Calculated properties

Within r²SCAN + spin-orbit coupling, Ba4VN4 (P-1) (remark: The undoped crystal's own electrons and holes change the coefficient by 10 μV/K or more up to 10¹⁹ per cm³ at 300 K, up to 10²⁰ at 600 K and up to 10²⁰ at 900 K, and the second set's often at heavier doping and lower temperature too. Those values, of which some even have their sign reversed, hang on the gap, and on giving electrons and holes the same relaxation time. r2SCAN usually makes a gap too narrow. HSE06 gives these bands a gap of 0.36 eV) is found to have a smallest principal value of intrinsic σ/τ at room temperature of 0.075 ×10¹⁸ per Ω m s, a smallest principal value of intrinsic σ/τ at 600 K of 0.86 ×10¹⁸ per Ω m s and a smallest principal value of intrinsic σ/τ at 900 K of 2.1 ×10¹⁸ per Ω m s. Within r²SCAN + spin-orbit coupling, ordered AgTe0.5S0.5 (No. 36) (remark: The undoped crystal's own electrons and holes change the coefficient by 10 μV/K or more up to 10²⁰ per cm³ at 300 K, up to 10²⁰ at 600 K and up to 10²¹ at 900 K, and the second set's often at heavier doping and lower temperature too. Those values, of which some even have their sign reversed, hang on the overlap, and on giving electrons and holes the same relaxation time. r2SCAN can close a real gap. HSE06 gives these bands no gap) is found to have a relaxation-time-normalized electrical conductivity of the undoped crystal at room temperature of 44 ×10¹⁸ per Ω m s, a relaxation-time-normalized electrical conductivity of the undoped crystal at 600 K of 45 ×10¹⁸ per Ω m s and a relaxation-time-normalized electrical conductivity of the undoped crystal at 900 K of 47 ×10¹⁸ per Ω m s. Within HSE06 + spin-orbit coupling, NaCl-type CdS is found to have a relaxation-time-normalized electrical conductivity of the undoped crystal at 900 K of 0.020 ×10¹⁸ per Ω m s. MgGaAlTe4 (No. 82) was studied in HSE06 + spin-orbit coupling, where its relaxation-time-normalized electrical conductivity of the undoped crystal at 900 K equals 3.6e-05 ×10¹⁸ per Ω m s. Zr2RuPtSb2 (No. 122) was studied in HSE06 + spin-orbit coupling, where its undoped conductivity σ along lattice vector a divided by scattering time τ at 900 K equals 0.00061 ×10¹⁸ per Ω m s and its intrinsic σ/τ along c at 900 K equals 0.00039 ×10¹⁸ per Ω m s. Within r²SCAN + spin-orbit coupling, Ag2MgTiSe4 (I-4) (remark: The undoped crystal's own electrons and holes change the coefficient by 10 μV/K or more up to 10¹⁸ per cm³ at 900 K, and the second set's often at heavier doping and lower temperature too. Those values hang on the gap, and on giving electrons and holes the same relaxation time. r2SCAN usually makes a gap too narrow. HSE06 gives these bands a gap of 2.02 eV) is found to have a relaxation-time-normalized electrical conductivity of the undoped crystal at 600 K of 2.7e-05 ×10¹⁸ per Ω m s and a relaxation-time-normalized electrical conductivity of the undoped crystal at 900 K of 0.0035 ×10¹⁸ per Ω m s. Ba5Bi2OSe (No. 123) was studied in r²SCAN + spin-orbit coupling (remark: The undoped crystal's own electrons and holes change the coefficient by 10 μV/K or more up to 10¹⁸ per cm³ at 600 K and up to 10¹⁹ at 900 K, and the second set's often at heavier doping and lower temperature too. Those values hang on the gap, and on giving electrons and holes the same relaxation time. r2SCAN usually makes a gap too narrow. HSE06 gives these bands a gap of 0.44 eV), where its relaxation-time-normalized electrical conductivity of the undoped crystal at room temperature equals 0.0040 ×10¹⁸ per Ω m s, its relaxation-time-normalized electrical conductivity of the undoped crystal at 600 K equals 0.17 ×10¹⁸ per Ω m s and its relaxation-time-normalized electrical conductivity of the undoped crystal at 900 K equals 0.72 ×10¹⁸ per Ω m s. SrSi7P10 (No. 1) was studied in HSE06 + spin-orbit coupling, where its intrinsic conductivity normalised by the scattering time τ along the axis of highest σ at 900 K equals 0.0036 ×10¹⁸ per Ω m s, its undoped electrical conductivity over relaxation time along the second principal axis at 900 K equals 0.0019 ×10¹⁸ per Ω m s and its smallest principal value of intrinsic σ/τ at 900 K equals 0.0018 ×10¹⁸ per Ω m s. alpha-AgGaO2 (R-3m) was studied in r²SCAN + spin-orbit coupling (remark: The undoped crystal's own electrons and holes change the coefficient by 10 μV/K or more up to 10¹⁸ per cm³ at 900 K, and the second set's often at heavier doping and lower temperature too. Those values hang on the gap, and on giving electrons and holes the same relaxation time. r2SCAN usually makes a gap too narrow. HSE06 gives these bands a gap of 2.01 eV), where its relaxation-time-normalized electrical conductivity of the undoped crystal at 600 K equals 0.00032 ×10¹⁸ per Ω m s and its relaxation-time-normalized electrical conductivity of the undoped crystal at 900 K equals 0.019 ×10¹⁸ per Ω m s. Within r²SCAN + spin-orbit coupling, Ag2HgGeTe2S2 (No. 42) (remark: The undoped crystal's own electrons and holes change the coefficient by 10 μV/K or more up to 10¹⁹ per cm³ at 300 K, up to 10²⁰ at 600 K and up to 10²⁰ at 900 K, and the second set's often at heavier doping and lower temperature too. Those values, of which some even have their sign reversed, hang on the overlap, and on giving electrons and holes the same relaxation time. r2SCAN can close a real gap. HSE06 gives these bands a gap of 0.43 eV) is found to have a relaxation-time-normalized electrical conductivity of the undoped crystal at room temperature of 0.75 ×10¹⁸ per Ω m s, a relaxation-time-normalized electrical conductivity of the undoped crystal at 600 K of 2.2 ×10¹⁸ per Ω m s and a relaxation-time-normalized electrical conductivity of the undoped crystal at 900 K of 4.8 ×10¹⁸ per Ω m s. Pt2SeS3 (C2/m) was studied in r²SCAN + spin-orbit coupling (remark: The undoped crystal's own electrons and holes change the coefficient by 10 μV/K or more up to 10¹⁹ per cm³ at 900 K, and the second set's often at heavier doping and lower temperature too. Those values, of which some even have their sign reversed, hang on the gap, and on giving electrons and holes the same relaxation time. r2SCAN usually makes a gap too narrow. HSE06 gives these bands a gap of 1.45 eV), where its relaxation-time-normalized electrical conductivity of the undoped crystal at 600 K equals 0.0016 ×10¹⁸ per Ω m s and its relaxation-time-normalized electrical conductivity of the undoped crystal at 900 K equals 0.064 ×10¹⁸ per Ω m s. Within r²SCAN + spin-orbit coupling, TlTbTe2 (No. 166) (remark: The undoped crystal's own electrons and holes change the coefficient by 10 μV/K or more up to 10¹⁸ per cm³ at 900 K, and the second set's often at heavier doping and lower temperature too. Those values hang on the gap, and on giving electrons and holes the same relaxation time. r2SCAN usually makes a gap too narrow. In the DFT code and without spin-orbit coupling, HSE06 gives these bands a gap of 0.94 eV) is found to have an undoped conductivity σ along lattice vector a divided by scattering time τ at 600 K of 0.016 ×10¹⁸ per Ω m s, an undoped conductivity σ along lattice vector a divided by scattering time τ at 900 K of 0.22 ×10¹⁸ per Ω m s, an intrinsic σ/τ along c at 600 K of 0.014 ×10¹⁸ per Ω m s and an intrinsic σ/τ along c at 900 K of 0.19 ×10¹⁸ per Ω m s. Within r²SCAN + spin-orbit coupling, CaCdGe (No. 189) (remark: The undoped crystal's own electrons and holes change the coefficient by 10 μV/K or more up to 10²⁰ per cm³ at 300 K, up to 10²⁰ at 600 K and up to 10²⁰ at 900 K, and the second set's often at heavier doping and lower temperature too. Those values, of which some even have their sign reversed, hang on the overlap, and on giving electrons and holes the same relaxation time. r2SCAN can close a real gap. HSE06 gives these bands no gap) is found to have an undoped conductivity σ along lattice vector a divided by scattering time τ at room temperature of 12 ×10¹⁸ per Ω m s, an undoped conductivity σ along lattice vector a divided by scattering time τ at 600 K of 16 ×10¹⁸ per Ω m s, an undoped conductivity σ along lattice vector a divided by scattering time τ at 900 K of 22 ×10¹⁸ per Ω m s, an intrinsic σ/τ along c at room temperature of 25 ×10¹⁸ per Ω m s, an intrinsic σ/τ along c at 600 K of 29 ×10¹⁸ per Ω m s and an intrinsic σ/τ along c at 900 K of 35 ×10¹⁸ per Ω m s. SbAsS3 (No. 62) was studied in r²SCAN + spin-orbit coupling, where its undoped conductivity σ along lattice vector a divided by scattering time τ at 900 K equals 0.00078 ×10¹⁸ per Ω m s, its undoped electrical conductivity over relaxation time along the b axis at 900 K equals 0.0028 ×10¹⁸ per Ω m s and its intrinsic σ/τ along c at 900 K equals 0.00062 ×10¹⁸ per Ω m s. Within r²SCAN + spin-orbit coupling, SrAlGeF (No. 129) (remark: The undoped crystal's own electrons and holes change the coefficient by 10 μV/K or more up to 10²⁰ per cm³ at 300 K, up to 10²⁰ at 600 K and up to 10²¹ at 900 K, and the second set's often at heavier doping and lower temperature too. Those values hang on the overlap, and on giving electrons and holes the same relaxation time. r2SCAN can close a real gap. HSE06 gives these bands no gap) is found to have a relaxation-time-normalized electrical conductivity of the undoped crystal at room temperature of 15 ×10¹⁸ per Ω m s, a relaxation-time-normalized electrical conductivity of the undoped crystal at 600 K of 21 ×10¹⁸ per Ω m s and a relaxation-time-normalized electrical conductivity of the undoped crystal at 900 K of 27 ×10¹⁸ per Ω m s. Ag2In2GeSe6 (No. 9) was studied in HSE06 + spin-orbit coupling, where its intrinsic conductivity normalised by the scattering time τ along the axis of highest σ at 900 K equals 0.0018 ×10¹⁸ per Ω m s, its undoped electrical conductivity over relaxation time along the second principal axis at 900 K equals 0.0016 ×10¹⁸ per Ω m s and its smallest principal value of intrinsic σ/τ at 900 K equals 0.0015 ×10¹⁸ per Ω m s.